Computed values

Crystal	Space group	Method	Result
Zr2BeAs	P21/m	r²SCAN	zirconium 4d density of states at the Fermi energy per eV per zirconium atom 0.78; arsenic 4s density of states at the Fermi energy per eV per arsenic atom 0.004; arsenic 4p density of states at the Fermi energy per eV per arsenic atom 0.054
Ag2AlMg8	Imm2	r²SCAN	silver 4d density of states at the Fermi energy per eV per silver atom 0.020; aluminum 3p density of states at the Fermi energy per eV per aluminum atom 0.50
RhRuSn4	I4/mcm	r²SCAN	ruthenium 4d density of states at the Fermi energy per eV per ruthenium atom 0.66; rhodium 4d density of states at the Fermi energy per eV per rhodium atom 0.50; tin 5s density of states at the Fermi energy per eV per tin atom 0.063; tin 5p density of states at the Fermi energy per eV per tin atom 0.27
Ge3Si3Ti10	P-62m	r²SCAN	titanium 3d density of states at the Fermi energy per eV per titanium atom 0.74; germanium 4s density of states at the Fermi energy per eV per germanium atom 0.003; germanium 4p density of states at the Fermi energy per eV per germanium atom 0.055; silicon 3p density of states at the Fermi energy per eV per silicon atom 0.052